HfTi2Nb3C5N [Cm, no. 8] was studied in GGA-PBEsol, where its volume of the conventional unit cell equals 258.6 Å³ and its number of formula units Z equals 2. Ta2InC [P6_3/mmc, no. 194] was studied in WC, where its conventional cell volume (Z = 2) equals 123.3 Å³. Within GGA-PBEsol, Ga3PSb2 [P3m1] is found to have a cell volume (12 atoms) of 307.4 Å³. Within r²SCAN, Ba3Fe2CuO8 [Pmmm, no. 47] is found to have a conventional cell volume of 183.3 Å³ and a number of atoms in the cell of 14. Li2NiMn3O8 [R-3m] was studied in GGA-PBE (remark: not the ground state), where its unit cell volume (hexagonal axes) equals 418.4 Å³, its number of formula units Z equals 3 and its volume per atom equals 9.962 Å³. Hg4SSeTe2 [P3m1, no. 156] was studied in GGA-PBEsol, where its unit cell volume (8 atoms) equals 245.6 Å³. Na2Pb3S4 [C2/m, no. 12] was studied in HSE06+D3, where its unit cell volume equals 454.1 Å³, its number of atoms in the cell equals 18 and its volume per atom equals 25.23 Å³. skutterudite EuOs4Sb12 was studied in r²SCAN, where its conventional cell volume equals 823.1 Å³ and its number of formula units Z equals 2. Within HSE, CoRuHf3Si4 [Cm, no. 8] is found to have a cell volume (Z = 2) of 277.7 Å³. SnPbSi2O8 [P2/m, no. 10] was studied in r²SCAN, where its unit cell volume equals 123.2 Å³ and its number of atoms in the cell equals 12. MgZnO2 [P4/mmm, no. 123] was studied in DFT-LDA, where its cell volume V equals 37.00 Å³, its number of formula units Z equals 1 and its volume per atom equals 9.250 Å³. Within MACE-MPA-0 (machine-learned potential), Ga2Al3BSb5As [Cm, no. 8] is found to have a cell volume V of 640.9 Å³ and a number of formula units Z of 2.